Calculations on Ag₂BiSbTe₄ (P2/m) with r²SCAN+rVV10 yield a bulk resistivity times mean free path along the axis where the product is largest of 96.9 ×10⁻¹⁶ Ω m².
With r2SCAN meta-GGA, we obtain for TiRh₂ intermetallic (Pnma) a C11 of 363 GPa, a C12 of 172 GPa, a C13 of 157 GPa, a C22 of 336 GPa, a C23 of 185 GPa and a C33 of 347 GPa.